LiSi (P3m1); vdW-DF-cx; cell volume V: 70.59 Å³; number of formula units Z: 2
AlNi (R-3m); DFT-PBE; volume of the unit cell (hexagonal axes): 75.60 Å³; number of atoms in the cell: 6; volume per atom: 12.60 Å³
FeCoMnNi (P4mm); DFT-PBE; unit cell volume (4 atoms): 47.57 Å³
Zr5TaRu8Ga2 (P2/m); DFT-r2SCAN; unit-cell volume (16 atoms): 258.4 Å³